CHGNet 0.3.0 (machine-learned potential) run on LaCo2Ge2 [I4/mmm] finished: volume of the conventional unit cell (10 atoms) = 171.6 Å³, volume per atom = 17.16 Å³
vdW-DF run on PtCu [P4mm] finished: volume of the conventional unit cell = 87.34 Å³, number of formula units Z = 3